* Bi4V2O11 [P-1, No. 2], oxygen vacancy (Vac_O), crystallographic site 2i, (x, y, z) = (0.44, 0.81, 0.14): r²SCAN with HSE06 band edges (remark: further charges may be stable) zero phonon line (hole capture at charge +1) 2.22 eV, relaxation energy (hole capture at charge +1) 0.62 eV, mean phonon energy (hole capture at charge +1) 84 meV, lower bound on the Huang Rhys factor (hole capture at charge +1) 7.3, classical barrier to nonradiative capture (hole capture at charge +1) 1.04 eV, emission peak if radiative (hole capture at charge +1) 1.60 eV
* Zn3BeTe4 [P-43m, No. 215], aluminum-on-beryllium substitution (Al_Be): r²SCAN+rVV10 with HSE06 band edges zero phonon line (hole capture at charge -1) 2.10 eV, relaxation energy (hole capture at charge -1) 0.55 eV, emission peak if radiative (hole capture at charge -1) 1.55 eV, emission width at 300 K (hole capture at charge -1) 0.40 eV